Simulation summary

Calculations on CuAgLa in P-6m2, No. 187 with PET-OMat-S (machine-learned potential) yield a conventional cell volume (3 atoms) of 68.92 Å³.